Li3Ni2 [R-3m] was studied in DFT (r2SCAN), where its volume of the conventional unit cell (hexagonal axes) equals 185.5 Å³ and its number of formula units Z equals 3.

Within r²SCAN+rVV10, K2CuCdSiAs3 [Pm] is found to have a volume of the conventional unit cell of 233.9 Å³, a number of formula units Z of 1 and a volume per atom of 29.24 Å³.

CuSnSb [F-43m] was studied in DFT-PBEsol, where its volume of the conventional unit cell (12 atoms) equals 269.7 Å³.

GdAg8Cd3InSn3Te12S4 [Pm] was studied in r²SCAN+rVV10, where its volume of the conventional unit cell (Z = 1) equals 996.2 Å³ and its volume per atom equals 31.13 Å³.

Within r²SCAN+D3(BJ), HfPtTe4 [P2/m] is found to have a volume of the conventional unit cell of 173.9 Å³ and a number of formula units Z of 1.

BaTa6O16 [Cm] was studied in DFT (r2SCAN), where its volume of the conventional unit cell (Z = 2) equals 604.4 Å³ and its volume per atom equals 13.14 Å³.

Within PET-OMAD-S (machine-learned potential), Pd3Ni3Ag2AuSn6 [R3] is found to have a volume of the conventional unit cell (hexagonal axes, 45 atoms) of 796.3 Å³ and a volume per atom of 17.70 Å³.

CrNi2Pd [P4/mmm] was studied in DFT (r2SCAN), where its volume of the conventional unit cell equals 49.56 Å³ and its number of atoms in the cell equals 4.

thallium indium disulfide-II was studied in PET-MAD-S 1.6 (machine-learned potential), where its volume of the conventional unit cell (hexagonal axes, 12 atoms) equals 291.2 Å³ and its volume per atom equals 24.27 Å³.

ordered Ge0.875Si0.125 [P3m1] was studied in PET-MAD-S 1.6 (machine-learned potential), where its volume of the conventional unit cell (8 atoms) equals 180.5 Å³ and its volume per atom equals 22.56 Å³.

AlSF [P3m1] was studied in HSE06+D3, where its volume of the conventional unit cell equals 57.81 Å³ and its number of atoms in the cell equals 3.

Within PBE+U, Co2Fe3AlO8 [R3m] is found to have a volume of the conventional unit cell (hexagonal axes) of 452.3 Å³ and a number of formula units Z of 3.

HfW2VC4 [I4/mmm] was studied in DFT-PBEsol, where its volume of the conventional unit cell (Z = 2) equals 165.1 Å³ and its volume per atom equals 10.32 Å³.

Within MACE-MPA-0+D3(BJ) (machine-learned potential), ordered AlP0.4As0.4Sb0.2 [R3m] is found to have a volume of the conventional unit cell (hexagonal axes) of 677.3 Å³ and a number of atoms in the cell of 30.

Within TM, CsYO2 [P6_3/mmc] is found to have a volume of the conventional unit cell of 146.7 Å³, a number of atoms in the cell of 8 and a volume per atom of 18.34 Å³.

Within DFT (r2SCAN), Li2PbGeS4 [I-42m] is found to have a volume of the conventional unit cell of 334.9 Å³ and a number of atoms in the cell of 16.

Zr4Ag3AuZn4 [Imm2] was studied in DFT-PBEsol, where its volume of the conventional unit cell (24 atoms) equals 412.2 Å³.

Ag2CuCoO4 [P2/m] was studied in PBE0, where its volume of the conventional unit cell (8 atoms) equals 90.24 Å³.

Rb2CrCl4 [Cmce] was studied in DFT-PBE, where its volume of the conventional unit cell (Z = 4) equals 845.6 Å³.

Within MACE-MPA-0 (machine-learned potential), Hf3NbCN3 [Pmmm] is found to have a volume of the conventional unit cell of 93.07 Å³ and a number of formula units Z of 1.

K3TmO3 [C2/m] was studied in DFT (r2SCAN), where its volume of the conventional unit cell (28 atoms) equals 585.5 Å³.

Ag6Al [R-3] was studied in DFT (r2SCAN), where its volume of the conventional unit cell (hexagonal axes) equals 355.7 Å³ and its number of atoms in the cell equals 21.

Pb2SnTiO6 [P4mm] was studied in DFT-PBEsol, where its volume of the conventional unit cell (10 atoms) equals 130.3 Å³ and its volume per atom equals 13.03 Å³.

Within B1WC, LiInSb [P-3m1] is found to have a volume of the conventional unit cell of 161.9 Å³ and a number of atoms in the cell of 6.

Within N12, Zr3CuAu5Al3 [Imm2] is found to have a volume of the conventional unit cell of 415.6 Å³ and a number of formula units Z of 2.

Within DFT (r2SCAN), Sr2Au3Bi [Pmmn] is found to have a volume of the conventional unit cell of 331.1 Å³ and a number of formula units Z of 2.

InGa4P2As3 [R3m] was studied in r²SCAN+rVV10+SOC, where its volume of the conventional unit cell (hexagonal axes, 30 atoms) equals 677.5 Å³.

Within DFT (r2SCAN), MnTa3S8 [P6_3mc] is found to have a volume of the conventional unit cell of 487.7 Å³, a number of formula units Z of 2 and a volume per atom of 20.32 Å³.

Within DFT-PBE, manganese (Mn) [Im-3m] (remark: not the ground state) is found to have a volume of the conventional unit cell of 21.87 Å³, a number of atoms in the cell of 2 and a volume per atom of 10.93 Å³.

Within MACE-MPA-0 (machine-learned potential), VMoFe [P4/nmm] is found to have a volume of the conventional unit cell (Z = 2) of 82.02 Å³.

Ba3Zr2O7 [I4/mmm] was studied in DFT-PBEsol, where its volume of the conventional unit cell (Z = 2) equals 382.2 Å³.

Mo4Pd7Pt [C2] was studied in EAM (force field), where its volume of the conventional unit cell (24 atoms) equals 377.2 Å³.